Simulation summary

| formula | case | functional | phonon contribution to the thermal conductivity along c at 300 K (Peierls–Boltzmann equation, GGA-PBEsol) [W m⁻¹ K⁻¹] |
|---|---|---|---|
| stannite CuInSe₄Zn₂ | temperature: 300 | PBEsol | 9.17 |